First-principles data

Q: What does GGA-PBEsol give for tetragonal Al2In2PbSrTe8 (space group P422, #89)?
A: The volume of the conventional unit cell (14 atoms) is 463.0 Å³.

Task: estimate the SevenNet-l3i5 (machine-learned potential) result for PtGe2Se3 (space group Immm).
Answer: volume of the conventional unit cell (12 atoms) 254.6 Å³ and volume per atom 21.22 Å³

Task: estimate the WC result for Na2CuCl3 (space group P-3m1).
Answer: unit cell volume (6 atoms) 118.8 Å³ and volume per atom 19.80 Å³

Q: What does r²SCAN give for orthorhombic ZnAu2 (space group Immm, #71)?
A: The unit-cell volume (6 atoms) is 97.62 Å³.

Q: What does PBE0 give for brannerite-type magnesium metavanadate (remark: it relaxed far from the starting structure)?
A: The cell volume is 238.0 Å³, the number of atoms in the cell is 18 and the volume per atom is 13.22 Å³.

Task: estimate the HSE06+D3(BJ) result for MgTe (space group R-3m).
Answer: cell volume V (hexagonal axes, Z = 6) 366.4 Å³

Task: estimate the MEAM (force field) result for face-centered cubic rhodium.
Answer: volume of the conventional unit cell 54.87 Å³, number of atoms in the cell 4 and volume per atom 13.72 Å³

Task: estimate the GGA-PBEsol result for trigonal Ga3PNSb (space group P3m1, #156).
Answer: unit cell volume (Z = 1) 117.5 Å³ and volume per atom 19.58 Å³

Task: estimate the GFN1-xTB (tight binding) result for hexagonal boron nitride.
Answer: unit-cell volume 36.75 Å³, number of formula units Z 2 and volume per atom 9.189 Å³

Q: What does GGA-PBEsol give for wolframite-type magnesium molybdate (space group P2/c, #13)?
A: The conventional cell volume (Z = 2) is 130.3 Å³ and the volume per atom is 10.86 Å³.

Q: What does GAM give for chalcopyrite AgInS2 (space group I-42d)?
A: The unit cell volume is 422.4 Å³ and the number of formula units Z is 4.

Q: What does SevenNet-0 (machine-learned potential) give for tetragonal Pt8IrCo (space group P4/m, #83)?
A: The cell volume (10 atoms) is 152.3 Å³.